| Formula | Space group | Case | Functional | Remark | Result |
|---|---|---|---|---|---|
| MgMnF4 | C2/c | - | r2SCAN+U | - | hull distance 38 meV atom⁻¹; D_calc 3.76 g cm⁻³ |
| Tl₂SiS₃ | #2 | S-on-Tl antisite, on the 2i (0.06, 0.11, 0.17) site | DFT-HSE06 | - | (+/-) defect level above the top of the valence band 1.07 eV; (+/-) defect level below the bottom of the conduction band 1.57 eV |
| alpha-Ge₃N₄ | - | - | DFT-r2SCAN | - | average Bader charge of Ge 2.20 e; average Bader charge of N -1.65 e |
| Ag₂HgGeTe₂S₂ | #42 | - | r2SCAN+rVV10 | - | electronic density of states N(EF) with SO coupling 0.00 per eV per atom |
| Ga3AlP2Sb2 | Cmm2 | - | PET-OMAD-S (machine-learned potential) | without LO-TO splitting | highest-frequency Γ mode without LO–TO splitting 386 cm-1 |
| ordered Mg₀.₂₅Cd₀.₂₅Zn₀.₅O | #121 | - | DFT-r2SCAN | - | powder SHG coefficient 11.2 pm/V; largest second-harmonic generation d coefficient for all-parallel polarisations 15.3 pm/V; Miller's delta 0.343 pm/V |
| Co₅Ni₄Ir | #1 | - | DFT-r2SCAN | - | computed Eg (with SOC) 0.00 eV |
| Ni₈Rh₂Zn | #12 | - | DFT-r2SCAN | - | logarithmic volume derivative of the magnetic moment 1.22; bulk modulus −V(∂P/∂V) 210 GPa |
| HoMn6Sn6 | P6/mmm | - | DFT-r2SCAN | - | V/N 19.2 Å3/atom |
| Sr₄PbO₅ | #79 | - | DFT-r2SCAN | - | vibrational free energy at 50 K 38 meV atom⁻¹; vibrational free energy at 100 K 35 meV atom⁻¹; vibrational free energy at 200 K 19 meV atom⁻¹; vibrational free energy at 298 K -8 meV atom⁻¹; vibrational free energy at 600 K -130 meV atom⁻¹; vibrational free energy at 1000 K -351 meV atom⁻¹ |
| Ca2MnCrN4 | Pmmn | - | DFT-r2SCAN | - | mean atoms-in-molecules (AIM) basin volume for Ca 12.5 Å^3; mean atoms-in-molecules (AIM) basin volume for Mn 12.3 Å^3; mean atoms-in-molecules (AIM) basin volume for Cr 8.0 Å^3; mean atoms-in-molecules (AIM) basin volume for N 15.2 Å^3 |
| tetragonal BaTiO₃ | #99 | substitutional Ni impurity at the Ti site | r2SCAN with HSE06 band edges | further charges may be stable; By its imaginary polar vibration the perfect crystal would distort at 0 K, and these numbers are for the undistorted form | number of singly occupied orbitals in the 0 charge state 0.00; number of singly occupied orbitals in the -2 charge state 2 |